First-principles data

- tetragonal MoLi₂O₄ (P-42m): r²SCAN net magnetic moment μ 0.00 Bohr magnetons per atom
- rhombohedral SnSbAsTe (R3m): rev-vdW-DF2 net magnetic moment μ 0.00 Bohr magnetons per atom
- orthorhombic CoK₄O₂I (Immm): r²SCAN net magnetic moment μ 0.00 Bohr magnetons per atom
- trigonal Au₃KTe₂ (P-3m1): r²SCAN net magnetic moment μ 0.00 Bohr magnetons per atom
- triclinic NiAgCl₄ (P1): r²SCAN+U net magnetic moment μ 0.00 Bohr magnetons per atom
- monoclinic NiZr₂S (P2₁/m): r²SCAN (remark: the magnetic order is undecided) net magnetic moment μ 0.10 Bohr magnetons per atom
- tetragonal Mn₂ZnO₄ (I4₁/a): r²SCAN+U net magnetic moment μ 0.00 Bohr magnetons per atom
- hexagonal CoSc₆Te₂ (P-62m): r²SCAN+rVV10 (remark: the magnetic order is undecided) net magnetic moment μ 0.18 Bohr magnetons per atom